| Formula | Space group | Method | Result |
|---|---|---|---|
| Pt₈YLa₃ | No. 160 | DFT (r2SCAN) | mean atoms-in-molecules (AIM) charge on La 1.52 e; mean atoms-in-molecules (AIM) charge on Y 1.77 e; mean atoms-in-molecules (AIM) charge on Pt -0.79 e |
| TiV7O12 | P1 | r²SCAN+U | mean atoms-in-molecules (AIM) charge on Ti 2.34 e; mean atoms-in-molecules (AIM) charge on V 1.89 e; mean atoms-in-molecules (AIM) charge on O -1.30 e |
| YRbTe₂O₈ | No. 15 | DFT (r2SCAN) | mean atoms-in-molecules (AIM) charge on Rb 0.87 e; mean atoms-in-molecules (AIM) charge on Y 2.33 e; mean atoms-in-molecules (AIM) charge on Te 3.42 e; mean atoms-in-molecules (AIM) charge on O -1.26 e |
| TiMn₃CaSr₃O₁₂ | No. 28 | r²SCAN+U | mean atoms-in-molecules (AIM) charge on Sr 1.62 e; mean atoms-in-molecules (AIM) charge on Ca 1.63 e; mean atoms-in-molecules (AIM) charge on Mn 2.02 e; mean atoms-in-molecules (AIM) charge on Ti 2.37 e; mean atoms-in-molecules (AIM) charge on O -1.24 e |
| W₂V₃O₁₂ | No. 60 | r²SCAN+U | mean atoms-in-molecules (AIM) charge on V 2.25 e; mean atoms-in-molecules (AIM) charge on W 3.09 e; mean atoms-in-molecules (AIM) charge on O -1.08 e |
| Y₅Ca | No. 8 | DFT (r2SCAN) | mean atoms-in-molecules (AIM) charge on Ca 1.06 e; mean atoms-in-molecules (AIM) charge on Y -0.17 e |
| Au₃As₂F₁₈ | No. 14 | r²SCAN+rVV10 | mean atoms-in-molecules (AIM) charge on Au 1.50 e; mean atoms-in-molecules (AIM) charge on As 3.25 e; mean atoms-in-molecules (AIM) charge on F -0.61 e |
| La4Ni3Ge | Pmm2 | DFT (r2SCAN) | mean atoms-in-molecules (AIM) charge on La 1.12 e; mean atoms-in-molecules (AIM) charge on Ni -1.05 e; mean atoms-in-molecules (AIM) charge on Ge -1.32 e |